With r2SCAN+rVV10, we obtain for a-Te₅₈Si₃₀Ge₁₂ (remark: a learned potential made the glass) a phonon heat capacity C_v(500 K) in the harmonic approximation of 0.266 J g⁻¹ K⁻¹ and a phonon heat capacity C_v(600 K) in the harmonic approximation of 0.268 J g⁻¹ K⁻¹.
Calculations on a-Al₂O₃-MgO-La₂O₃ (31.9 mol% MgO and 5 mol% La₂O₃, balance Al₂O₃) with r2SCAN+rVV10 (remark: a learned potential made the glass) yield a phonon heat capacity C_v(100 K) in the harmonic approximation of 0.222 J g⁻¹ K⁻¹, a phonon heat capacity C_v(150 K) in the harmonic approximation of 0.382 J g⁻¹ K⁻¹, a phonon heat capacity C_v(200 K) in the harmonic approximation of 0.521 J g⁻¹ K⁻¹, a phonon heat capacity C_v(250 K) in the harmonic approximation of 0.633 J g⁻¹ K⁻¹, a phonon heat capacity C_v(300 K) in the harmonic approximation of 0.721 J g⁻¹ K⁻¹ and a phonon heat capacity C_v(400 K) in the harmonic approximation of 0.840 J g⁻¹ K⁻¹.